First-principles data

- InAlBSb3 (Cm): HISS conventional cell volume 322.0 Å³, number of formula units Z 2
- CaLuNi2As2 (P63/mmc): r2SCAN cell volume V 219.1 Å³, number of formula units Z 2
- intermetallic HfAgZn<sub>14</sub> (No. 38): r2SCAN volume of the conventional unit cell (32 atoms) 485.1 Å³, volume per atom 15.16 Å³
- anatase-type zirconium dioxide: r2SCAN unit cell volume 172.3 Å³, number of formula units Z 4